DFT results

| Compound | Space group | Functional | Result | experimental value |
|---|---|---|---|---|
| ordered Hf1.5Zr0.5Ga | Fmm2 | DFT (r2SCAN) | convex hull distance ΔE_hull 4 meV/atom; atomisation energy per atom 5.56 eV per atom; density of states at the Fermi energy 0.84 per eV per atom; bare electronic specific heat coefficient γ 5.94 mJ/(mol K²); mass density 10.73 g/cm³; DFT+SOC formation energy -0.480 eV per atom | - |
| Cr2Ni9Rh | P4/mmm | DFT (r2SCAN) | convex hull distance ΔE_hull 64 meV/atom; atomisation energy per atom 4.49 eV per atom; density of states at the Fermi energy 1.08 per eV per atom; bare electronic specific heat coefficient γ 30.5 mJ/(mol K²); mass density 9.01 g/cm³ | - |
| Sr5Mg2 | C2/c | DFT (r2SCAN) | convex hull distance ΔE_hull 64 meV/atom; atomisation energy per atom 1.75 eV per atom; density of states at the Fermi energy 0.81 per eV per atom; bare electronic specific heat coefficient γ 13.30 mJ/(mol K²); mass density 2.45 g/cm³ | - |
| Y2Zn5Al3 | Ibam | DFT (r2SCAN) | convex hull distance ΔE_hull 28 meV/atom; atomisation energy per atom 3.05 eV per atom; density of states at the Fermi energy 0.33 per eV per atom; bare electronic specific heat coefficient γ 7.7 mJ/(mol K²); mass density 5.36 g/cm³ | - |
| MoMnCo2 | P4/mmm | DFT (r2SCAN) | convex hull distance ΔE_hull 116 meV/atom; atomisation energy per atom 4.58 eV per atom; density of states at the Fermi energy 0.69 per eV per atom; bare electronic specific heat coefficient γ 6.48 mJ/(mol K²); mass density 8.74 g/cm³ | - |
| Ca2Ir3PdSn4 | P-4m2 | DFT (r2SCAN) | convex hull distance ΔE_hull 40 meV/atom; atomisation energy per atom 4.81 eV per atom; density of states at the Fermi energy 0.65 per eV per atom; bare electronic specific heat coefficient γ 15.4 mJ/(mol K²); mass density 9.48 g/cm³; DFT+SOC formation energy -0.529 eV per atom | - |
| PaAs | Fm-3m | DFT (r2SCAN) | convex hull distance ΔE_hull 0.0 meV/atom; atomisation energy per atom 5.83 eV per atom; density of states at the Fermi energy 0.82 per eV per atom; bare electronic specific heat coefficient γ 3.86 mJ/(mol K²); mass density 10.52 g/cm³; DFT+SOC formation energy -1.238 eV per atom | - |
| Ti2SnS | R3m | DFT (r2SCAN) | convex hull distance ΔE_hull 109 meV/atom; atomisation energy per atom 4.80 eV per atom; density of states at the Fermi energy 0.58 per eV per atom; bare electronic specific heat coefficient γ 5.48 mJ/(mol K²); mass density 5.80 g/cm³; DFT+SOC formation energy -0.907 eV per atom | - |
| Y2In | P63/mmc | DFT (r2SCAN) | convex hull distance ΔE_hull 0.0 meV/atom; atomisation energy per atom 4.04 eV per atom; density of states at the Fermi energy 0.59 per eV per atom; bare electronic specific heat coefficient γ 4.17 mJ/(mol K²); mass density 5.70 g/cm³ | - |
| ScMn4Al8 | I4/mmm | DFT (r2SCAN) | convex hull distance ΔE_hull 17 meV/atom; atomisation energy per atom 3.86 eV per atom; density of states at the Fermi energy 0.28 per eV per atom; bare electronic specific heat coefficient γ 8.5 mJ/(mol K²); mass density 4.10 g/cm³ | - |
| Eu3TaO6 | R-3 | DFT (r2SCAN) | convex hull distance ΔE_hull 0.0 meV/atom; atomisation energy per atom 6.48 eV per atom; density of states at the Fermi energy 1.15 per eV per atom; bare electronic specific heat coefficient γ 27.1 mJ/(mol K²); mass density 7.85 g/cm³; DFT+SOC formation energy -3.338 eV per atom | Eu3TaO6 ((NH4)3FeF6 type, Fm-3m): density = 8.45 g/cm³ (powder) |
| La2RhAl3 | P63/mmc | DFT (r2SCAN) | convex hull distance ΔE_hull 28 meV/atom; atomisation energy per atom 4.70 eV per atom; density of states at the Fermi energy 0.68 per eV per atom; bare electronic specific heat coefficient γ 9.60 mJ/(mol K²); mass density 6.02 g/cm³ | - |
| MgZr2Ni2 | P4/mbm | DFT (r2SCAN) | convex hull distance ΔE_hull 0.0 meV/atom; atomisation energy per atom 4.85 eV per atom; density of states at the Fermi energy 0.64 per eV per atom; bare electronic specific heat coefficient γ 7.50 mJ/(mol K²); mass density 6.30 g/cm³ | - |
| CeYTh2Se4 | P2/m | r2SCAN+rVV10 | convex hull distance ΔE_hull 25 meV/atom; atomisation energy per atom 5.92 eV per atom; density of states at the Fermi energy 0.71 per eV per atom; bare electronic specific heat coefficient γ 13.36 mJ/(mol K²); mass density 8.20 g/cm³; DFT+SOC formation energy -1.890 eV per atom | - |
| MgNbCo2 | P4/mmm | DFT (r2SCAN) | convex hull distance ΔE_hull 32 meV/atom; atomisation energy per atom 4.43 eV per atom; density of states at the Fermi energy 0.42 per eV per atom; bare electronic specific heat coefficient γ 4.00 mJ/(mol K²); mass density 6.64 g/cm³ | - |
| BaPd5Al2 | Immm | DFT (r2SCAN) | convex hull distance ΔE_hull 71 meV/atom; atomisation energy per atom 4.43 eV per atom; density of states at the Fermi energy 0.28 per eV per atom; bare electronic specific heat coefficient γ 5.20 mJ/(mol K²); mass density 8.12 g/cm³ | - |
| CaSc3Ag4 | P4/mmm | DFT (r2SCAN) | convex hull distance ΔE_hull 37 meV/atom; atomisation energy per atom 3.44 eV per atom; density of states at the Fermi energy 0.73 per eV per atom; bare electronic specific heat coefficient γ 13.76 mJ/(mol K²); mass density 6.01 g/cm³ | - |
| Co2ZrGe | Fm-3m | DFT (r2SCAN) | convex hull distance ΔE_hull 87 meV/atom; atomisation energy per atom 5.18 eV per atom; density of states at the Fermi energy 0.18 per eV per atom; bare electronic specific heat coefficient γ 1.72 mJ/(mol K²); mass density 8.51 g/cm³ | - |
| Au4ZnGa2 | R-3m | DFT (r2SCAN) | convex hull distance ΔE_hull 74 meV/atom; atomisation energy per atom 3.10 eV per atom; density of states at the Fermi energy 0.26 per eV per atom; bare electronic specific heat coefficient γ 4.34 mJ/(mol K²); mass density 13.51 g/cm³; DFT+SOC formation energy -0.131 eV per atom | - |
| TlNiPtO4 | Imma | r2SCAN+U | convex hull distance ΔE_hull 126 meV/atom; density of states at the Fermi energy 0.24 per eV per atom; bare electronic specific heat coefficient γ 3.92 mJ/(mol K²); mass density 9.57 g/cm³; DFT+SOC formation energy -0.870 eV per atom | - |
| Ba2UTiTe7 | Pnma | r2SCAN+rVV10 | convex hull distance ΔE_hull 0.0 meV/atom; atomisation energy per atom 4.29 eV per atom; density of states at the Fermi energy 0.30 per eV per atom; bare electronic specific heat coefficient γ 7.7 mJ/(mol K²); mass density 6.59 g/cm³; DFT+SOC formation energy -1.290 eV per atom | - |
| BaCu3Si2 | C2/m | DFT (r2SCAN) | convex hull distance ΔE_hull 66 meV/atom; atomisation energy per atom 4.08 eV per atom; density of states at the Fermi energy 0.41 per eV per atom; bare electronic specific heat coefficient γ 5.88 mJ/(mol K²); mass density 5.97 g/cm³ | - |
| Ti2Pd3Ag | P4mm | DFT (r2SCAN) | convex hull distance ΔE_hull 1 meV/atom; atomisation energy per atom 4.60 eV per atom; density of states at the Fermi energy 0.36 per eV per atom; bare electronic specific heat coefficient γ 5.10 mJ/(mol K²); mass density 9.27 g/cm³ | - |
| SrPd3AuIn | P-6m2 | DFT (r2SCAN) | convex hull distance ΔE_hull 31 meV/atom; atomisation energy per atom 3.94 eV per atom; density of states at the Fermi energy 0.33 per eV per atom; bare electronic specific heat coefficient γ 4.74 mJ/(mol K²); mass density 9.74 g/cm³; DFT+SOC formation energy -0.620 eV per atom | - |